With DFT-r2SCAN, we obtain for AgCaF6Zn (P4_2nm) a mass density of 4.35 g/cm³.
With r2SCAN+rVV10, we obtain for Sc2Se2Te (Fddd) a mass density of 4.81 g/cm³, a signed distance to the hull of all other phases (positive above) of 16 meV/atom and an E_coh per atom of 5.05 eV atom⁻¹.